Simulation summary

HfMo2O8 (P-3m1) by r2SCAN => highest zone-centre vibrational wavenumber excluding the longitudinal-optical (LO) shift 1024 cm⁻¹, wavenumber of the most intense Raman band in the 700–1400 cm⁻¹ region 786 cm⁻¹, Raman scattering efficiency of the strongest peak in the 700–1400 cm⁻¹ range 468.5 10⁻⁹ per cm and steradian, integrated intensity of the strongest Raman peak between 700 and 1400 cm⁻¹ relative to the whole spectrum 42 %, combined scattering efficiency of all Raman peaks from 700 to 1400 cm⁻¹ (longitudinal optical phonons omitted) 781.7 10⁻⁹ per cm and steradian